Simulation summary

- InBi5S2Se2Te5 in Cm: rVV10 unit cell volume 982.7 Å³, number of formula units Z 2
- Sn4C3Ge in R3m: rev-vdW-DF2 unit cell volume (hexagonal axes) 456.8 Å³, number of formula units Z 3
- Li2ZnN2H2 in Pbcn: DFT-r2SCAN unit cell volume (28 atoms) 237.4 Å³, volume per atom 8.480 Å³
- CdZnSSe in P3m1: DFT-PBEsol unit cell volume 95.27 Å³, number of atoms in the cell 4
- AgZn2GaTe4 in I-42m: r²SCAN+rVV10 unit cell volume (16 atoms) 465.4 Å³
- V3Ni4Pt in I4/mmm: DFT-r2SCAN unit cell volume 191.5 Å³, number of formula units Z 2
- Mg2CdZn3S3Se3 in P31m: PBE+D3(BJ)+U unit cell volume 271.3 Å³, number of atoms in the cell 12, volume per atom 22.61 Å³
- NaGe2Cl5 in C2: rev-vdW-DF2 unit cell volume 409.9 Å³, number of formula units Z 2, volume per atom 25.62 Å³
- Ti2CoGe2 in C2/m: DFT-r2SCAN unit cell volume (Z = 4) 293.6 Å³
- YInSe3 in P3m1: r²SCAN+D3(BJ) unit cell volume 143.8 Å³, number of formula units Z 1, volume per atom 28.76 Å³
- TiTa2Nb in Fm-3m: DFT-r2SCAN unit cell volume 285.8 Å³, number of atoms in the cell 16
- SrAu4CTe in R3m: PET-MAD-S 1.6 (machine-learned potential) unit cell volume (hexagonal axes) 455.5 Å³, number of atoms in the cell 21
- Ir3P2 in P-4m2: DFT-r2SCAN unit cell volume (5 atoms) 72.00 Å³
- Mg3CaO4 in Cmmm: rigid-ion Morse (force field) unit cell volume (16 atoms) 170.4 Å³
- SbSO in I4/mmm: MS0 unit cell volume 210.2 Å³, number of atoms in the cell 12
- indium sulfide bromide (InSBr) in P3m1: rev-vdW-DF2 unit cell volume (3 atoms) 78.84 Å³
- Hf4RhCd in P4/mmm: PET-MAD-S 1.6 (machine-learned potential) unit cell volume (Z = 1) 120.7 Å³, volume per atom 20.12 Å³
- Ga2Sn5S11 in P-3m1: DFT-r2SCAN unit cell volume (18 atoms) 428.8 Å³, volume per atom 23.82 Å³
- fcc copper: DFT-PBEsol unit cell volume (4 atoms) 45.11 Å³
- AlB2-type HfB2 in P6/mmm: PET-OMat-S (machine-learned potential) unit cell volume (3 atoms) 29.86 Å³, volume per atom 9.953 Å³
- CaAlSi in P63/mmc: r²SCAN+rVV10 unit cell volume (Z = 2) 133.1 Å³, volume per atom 22.19 Å³
- BaMg4Pd2 in P42/mnm: DFT-r2SCAN unit cell volume 319.2 Å³, number of formula units Z 2
- MgRh3 in I4/mmm: DFT-r2SCAN unit cell volume (Z = 2) 113.2 Å³
- NaLiTaNbO6 in R3: MACE-MPA-0 (machine-learned potential) unit cell volume (hexagonal axes, 30 atoms) 376.2 Å³, volume per atom 12.54 Å³